Simulation summary

formula & symmetry & system & theory & relative energy of the ZrBeSi-type structure [meV/atom] \\
\hline
Au1 Tl1 Zr1 & F-43m & type: ZrBeSi & SCAN & 125 \\